First-principles data

Formula; Symmetry; Functional; Calculated minimum direct energy gap [eV]
orthorhombic AlCrMgS4; Imma; HSE06; 2.47